Calculated properties

When ScTaC2 (R-3m) is calculated with r²SCAN, the C11 is 506 GPa, the C12 is 116 GPa, the C13 is 120 GPa, the C33 is 473 GPa, the C44 is 187 GPa and the C14 is 14.0 GPa.
When Bi<sub>2</sub>MgO<sub>6</sub> (No. 162) is calculated with PET-OMAD-S (machine-learned potential), the shear modulus (VRH average) is 38.39 GPa, the VRH-averaged elastic modulus E is 101.0 GPa, the C<sub>11</sub> is 200.0 GPa, the C<sub>12</sub> is 122.0 GPa, the C<sub>13</sub> is 64.11 GPa and the C<sub>33</sub> is 74.31 GPa.